Simulation summary

When P-43n Ag3PO4(110) covered by R-3m CuAlO2(01-12) is calculated with r²SCAN+rVV10, the work of separation (WoS) is 1.20 J/m², the closest atomic contact across the interface is 1.89 Å and the interface dipole is 0.04 eV.

When Ag3PSe4 [Pmn21] is calculated with HSE06, the net spin moment is 0.00 μ_B/atom.

We ran r²SCAN on Sc5SbS4 [Immm] and found that its interband contribution to ε2 at 0.5 eV is 38, its interband contribution to ε2 at 0.75 eV is 20, its interband contribution to ε2 at 1 eV is 9.7, its interband contribution to ε2 at 1.25 eV is 6.5, its interband contribution to ε2 at 1.5 eV is 4.5 and its interband contribution to ε2 at 2 eV is 3.8.

We ran r²SCAN+rVV10 on the (0001) face of Sb2Te2S [R-3m] (Te termination above Sb) and found that its displacement of surface tellurium atoms away from the middle of the slab is -0.01 Å.